{"compound": "γ-GaSe", "method": "r2SCAN+D3(BJ)", "unit cell volume (hexagonal axes, 12 atoms) [Å³]": 293.9, "volume per atom [Å³]": 24.49}
{"compound": "B2 YRh", "space_group": "Pm-3m", "method": "HSE06 hybrid DFT", "unit cell volume (Z = 1) [Å³]": 39.92, "volume per atom [Å³]": 19.96}